Simulation summary

When BiTeO4 (space group C2, monoclinic) is calculated with DFT-r2SCAN, the percentage change in lattice constant a for a volume change of 1% is 0.21, the axial strain εb (%) at a volume strain of 1% is 0.51 and the % change in c per 1% change in cell volume is 0.26. When Hf8C5N3 (space group R-3m) is calculated with DFT-r2SCAN, the percentage change in lattice constant a for a volume change of 1% is 0.33 and the % change in c per 1% change in cell volume is 0.33. When Y2Be2GeO7 (space group P-421m, tetragonal) is calculated with DFT-r2SCAN, the percentage change in lattice constant a for a volume change of 1% is 0.32 and the % change in c per 1% change in cell volume is 0.37. When orthorhombic SiS2 (space group Ibam, orthorhombic) is calculated with r²SCAN+rVV10, the percentage change in lattice constant a for a volume change of 1% is 0.52, the axial strain εb (%) at a volume strain of 1% is 0.41 and the % change in c per 1% change in cell volume is 0.07. We ran r²SCAN+rVV10 on CsLi2(NH2)3 (space group Cmcm, orthorhombic) and found that its percentage change in lattice constant a for a volume change of 1% is 0.34, its axial strain εb (%) at a volume strain of 1% is 0.41 and its % change in c per 1% change in cell volume is 0.25. We ran DFT-r2SCAN on ordered Hg0.5Zn0.5S (space group P-4m2, tetragonal) and found that its percentage change in lattice constant a for a volume change of 1% is 0.36 and its % change in c per 1% change in cell volume is 0.28. We ran DFT-r2SCAN on InS (space group I4/mmm, tetragonal) and found that its percentage change in lattice constant a for a volume change of 1% is 0.37 and its % change in c per 1% change in cell volume is 0.26. When MgMnTeO6 (space group P312, trigonal) is calculated with r²SCAN+U, the percentage change in lattice constant a for a volume change of 1% is 0.20 and the % change in c per 1% change in cell volume is 0.60. We ran r²SCAN+rVV10 on Ge3F8 (space group P21/c, monoclinic) and found that its percentage change in lattice constant a for a volume change of 1% is 0.56, its axial strain εb (%) at a volume strain of 1% is 0.26 and its % change in c per 1% change in cell volume is 0.27. We ran DFT-r2SCAN on DyRu2Ge2 (space group I4/mmm) and found that its percentage change in lattice constant a for a volume change of 1% is 0.30 and its % change in c per 1% change in cell volume is 0.39. When Ti2GeC MAX phase (space group P63/mmc) is calculated with DFT-r2SCAN, the percentage change in lattice constant a for a volume change of 1% is 0.35 and the % change in c per 1% change in cell volume is 0.31. When CdGa4Sb4S (space group R3m) is calculated with r²SCAN+rVV10, the percentage change in lattice constant a for a volume change of 1% is 0.34 and the % change in c per 1% change in cell volume is 0.32. When corundum-type In2O3 is calculated with DFT-r2SCAN, the percentage change in lattice constant a for a volume change of 1% is 0.25 and the % change in c per 1% change in cell volume is 0.49. We ran DFT-r2SCAN on T′-La2PdO4 (space group I4/mmm, tetragonal) and found that its percentage change in lattice constant a for a volume change of 1% is 0.24 and its % change in c per 1% change in cell volume is 0.51. We ran DFT-r2SCAN on Gd2WO6 (space group P212121, orthorhombic) and found that its percentage change in lattice constant a for a volume change of 1% is 0.28, its axial strain εb (%) at a volume strain of 1% is 0.34 and its % change in c per 1% change in cell volume is 0.38. We ran DFT-r2SCAN on Ba2La2ZnW2O12 (space group R-3, rhombohedral) and found that its percentage change in lattice constant a for a volume change of 1% is 0.26 and its % change in c per 1% change in cell volume is 0.48. When LaGe5 (space group Immm, orthorhombic) is calculated with DFT-r2SCAN, the percentage change in lattice constant a for a volume change of 1% is 0.31, the axial strain εb (%) at a volume strain of 1% is 0.28 and the % change in c per 1% change in cell volume is 0.41. We ran DFT-r2SCAN on Sc5GeTe4 (space group I4/m, tetragonal) and found that its percentage change in lattice constant a for a volume change of 1% is 0.36 and its % change in c per 1% change in cell volume is 0.28. When CuAu-ordered In0.5Ga0.5Sb is calculated with r²SCAN+rVV10, the percentage change in lattice constant a for a volume change of 1% is 0.34 and the % change in c per 1% change in cell volume is 0.31. When BiCuOSe (space group P4/nmm, tetragonal) is calculated with DFT-r2SCAN, the percentage change in lattice constant a for a volume change of 1% is 0.24 and the % change in c per 1% change in cell volume is 0.51. When Be2(BO3)(OH)·H2O (space group P1, triclinic) is calculated with r²SCAN+rVV10, the percentage change in lattice constant a for a volume change of 1% is 0.10, the axial strain εb (%) at a volume strain of 1% is 0.11 and the % change in c per 1% change in cell volume is 0.80. When TbIr2B2 (space group Fddd, orthorhombic) is calculated with DFT-r2SCAN, the percentage change in lattice constant a for a volume change of 1% is 0.53, the axial strain εb (%) at a volume strain of 1% is 0.25 and the % change in c per 1% change in cell volume is 0.21. When Hg3AsSe4Br (space group P63mc, hexagonal) is calculated with r²SCAN+rVV10, the percentage change in lattice constant a for a volume change of 1% is 0.09 and the % change in c per 1% change in cell volume is 0.82. We ran r²SCAN+U on Ni2Co3O8 (space group P-1, triclinic) (remark: In frozen waves, with the same functional and other k-points, the mode nearest to the one at 129 cm⁻¹ lies at 149, so that frequency is doubtful) and found that its percentage change in lattice constant a for a volume change of 1% is 0.28, its axial strain εb (%) at a volume strain of 1% is 0.46 and its % change in c per 1% change in cell volume is 0.48.